Compound & Symmetry & System & Method & Remark & Highest Γ-point phonon frequency [cm-1] \\
\hline
Ca$_{2}$BiI & #166 & - & GGA-PBEsol & without LO-TO splitting & 196 \\
ZnAu2O4 & I41/amd & - & r²SCAN & without LO-TO splitting & 708 \\
Y$_{3}$SiN & #221 & - & N12 & without LO-TO splitting & 485 \\
Sc$_{2}$SeP & #166 & - & r²SCAN & without LO-TO splitting & 345 \\
YAg$_{3}$Sb$_{2}$ & #164 & - & SevenNet-0 (machine-learned potential) & without LO-TO splitting & 126 \\
SrPb$_{2}$Te$_{3}$ & #164 & - & vdW-DF2 & without LO-TO splitting & 131 \\
La$_{2}$ZnSe$_{4}$ & #227 & - & r2SCAN+rVV10 & without LO-TO splitting & 208 \\
Mn2STe & Pmn21 & at 1.5 GPa & PET-OMat-S (machine-learned potential) & without LO-TO splitting & 291 \\
K$_{5}$AgBi$_{2}$ & #166 & - & r2SCAN+rVV10 & without LO-TO splitting & 169 \\
LiCd2GaS4 & I-42m & on the lattice of LiZn2GaS4 & r²SCAN & without LO-TO splitting & 495 \\
Sr$_{3}$Al$_{2}$Ge$_{2}$ & #71 & - & r²SCAN & without LO-TO splitting & 388 \\
CsRb$_{4}$K$_{3}$I$_{8}$ & #166 & - & r2SCAN+rVV10 & without LO-TO splitting & 114 \\